Simulation summary

We ran hybrid DFT (HSE06) on AgSbOS (Pbcm) and found that its calculated VBM–CBM gap is 2.26 eV. We ran hybrid DFT (HSE06) on InTaF6 (P1) and found that its calculated VBM–CBM gap is 4.85 eV.